Calculated properties

monoclinic BiO3Sr, holes in the valence band by HSE06 + spin-orbit coupling => highest power factor over relaxation time (300 K) 22 ×10¹⁰ W/(m K² s), highest power factor over relaxation time (600 K) 47 ×10¹⁰ W/(m K² s), highest power factor over relaxation time (900 K) 63 ×10¹⁰ W/(m K² s)
InSeF (C2/m) by r2SCAN+rVV10 => bulk modulus 30 GPa
B2BaO6Zn2 (P212121) by r2SCAN meta-GGA => mean on site force constant (Ba) 84 N/m, mean on site force constant (Zn) 199 N/m, mean on site force constant (B) 613 N/m, mean on site force constant (O) 321 N/m
La2Cu2O2TeS (P4mm), F on Te's site by HSE06 hybrid DFT => transition level above valence band (+1/-1) 0.86 eV, transition level below conduction band (+1/-1) 1.45 eV
N6TiZr5(10-1) surface (C2/m) by r2SCAN meta-GGA => surface energy 1.54 J/m2
Ga4O8Si (C2/m) by r2SCAN meta-GGA => density 5.32 g/cm³, energy above competing phases 65 meV/atom, cohesive energy 5.22 eV/atom
Cr3Ni6Rh2 (P-1) by r2SCAN meta-GGA => states at the Fermi level 1.04 per eV per atom
Mg2SSe (I-42d), holes in the valence band by r2SCAN + spin-orbit coupling => Seebeck coefficient at 600 K (doping 1e+18 per cm³) 758 μV/K, Seebeck coefficient at 600 K (doping 1e+19 per cm³) 560 μV/K, Seebeck coefficient at 600 K (doping 1e+20 per cm³) 364 μV/K, Seebeck coefficient at 600 K (doping 1e+21 per cm³) 180 μV/K
SbTe3(211) surface (P4/mmm) by r2SCAN+rVV10 => work function 4.67 eV
Y2VMnC3 (C2/m), double counting: fixed, bands: r2scan, kelvin: 600 by r2SCAN+DMFT at 600 K with a fixed double counting => magnetic ions' share of the states at the poorer edge of the gap by DMFT, taken as 0 if there is no gap or a wide band sets it 0.00 %
GaMgPdSr (R3m) by r2SCAN meta-GGA => unscreened plasma energy of free electrons 4.49 eV, least unscreened plasma energy over polarisations 2.44 eV, lowest plasmon 10.66 eV, plasmonic quality −ε1/ε2 at 633 nm 0.71, sunlight absorbed by an opaque piece 38 %, daylight through a 10 nm film 45 %
Li2S2ScSe2Tl (P1) by HSE06+BSE => binding energy of the lowest direct exciton 0.430 eV, energy of the lowest bright exciton 2.412 eV
Nb2Ru3Ti (P4/mmm) by HSEsol => volume 14.8 Å³/atom
Cu3NbTe2Se2 (Cmm2), at 300 K by r2SCAN+rVV10 => frequency below which heat is carried in 100 nm grains (50%) 45 cm-1, frequency below which heat is carried in 100 nm grains (90%) 80 cm-1
Sc4NiAg3 (P4/mmm) by r2SCAN meta-GGA => mean energy of a set of vacancies 1.23 eV
Cu2S3SeSiZn (Cm) by r2SCAN meta-GGA => shear modulus 36 GPa, Young's modulus 96 GPa